| Formula | Symmetry | Method | Remark | Magnetic moment per formula unit [μB] |
|---|---|---|---|---|
| MnYSiO5 | C2/c, no. 15 | DFT (r2SCAN) | - | 0.00 |
| VPtO2 | C2/m, no. 12 | r2SCAN+U | the magnetic order is undecided | 1.29 |
| Co2FeSi | P4/mmm | DFT (r2SCAN) | - | 5.85 |
| Al4Li | Cmmm, no. 65 | DFT (r2SCAN) | - | 0.00 |
| PrAsO4 | I41/amd | DFT (r2SCAN) | 4f moments left out | 0.00 |
| MgRhIn2 | Fm-3m | BEEF-vdW | - | 0.00 |
| MgZn4Te5 | I-4 | HSEsol | - | 0.00 |
| CuNd2KS4 | Cmcm, no. 63 | hybrid DFT (HSE06) | 4f moments left out | 0.00 |
| BaPdI4O12 | P1, no. 1 | DFT (r2SCAN) | - | 0.00 |
| MoSc3N4 | P2/c, no. 13 | hybrid DFT (HSE06) | - | 0.00 |
| MoFeB2 | I41md | DFT (LDA) | another spin order may be lower | 1.67 |
| Ni3MnFe2O8 | R-3m | DFT (r2SCAN) | - | 1.00 |
| Tc2Si | P21/m | DFT (r2SCAN) | - | 0.00 |
| dysprosium dihydride | Fm-3m, no. 225 | DFT (PBE) | 4f moments left out | 0.00 |
| TiVO4 | I-4m2 | DFT (PBEsol) | - | 0.99 |
| AlF3 | Pm-3m | DFT (r2SCAN) | - | 0.00 |
| Mo3ScZnO8 | Cc, no. 9 | r2SCAN+U | - | 0.00 |
| NiCoSi | F-43m, no. 216 | WC | another spin order may be lower | 1.13 |
| Mn8CrSc3 | P1, no. 1 | DFT (r2SCAN) | - | 0.00 |
| PdCo | Pm-3m, no. 221 | DFT (r2SCAN) | other calculations of this phase find no net moment | 2.37 |
| NiNaKF5 | C2/m, no. 12 | PBE+U | - | 0.00 |
| CaSO4 | P6222 | DFT (r2SCAN) | - | 0.00 |
| Cu2MnAl Heusler alloy | Fm-3m | vdW-DF-cx | - | 3.46 |
| Ba4NiNbO8 | Cmmm | hybrid DFT (HSE06) | another spin order may be lower | 1.00 |
| Au3AgCs4 | Im-3m, no. 229 | DFT (r2SCAN) | - | 0.00 |
| Ti5Si3 | P63/mcm | HSE06+D3 | - | 0.00 |
| Rh7Th4Ge6 | Im-3m, no. 229 | DFT (r2SCAN) | - | 0.00 |
| SiS2O8 | P21/c, no. 14 | hybrid DFT (HSE06) | - | 0.00 |
| NiBe4Al | F-43m | DFT (r2SCAN) | - | 0.00 |
| Co3Ni | P-6m2 | WC | - | 5.52 |
| VS3 | P-1, no. 2 | optB88-vdW | - | 0.00 |
| CsCu2TcBr8 | C2/m | r2SCAN+rVV10 | - | 0.00 |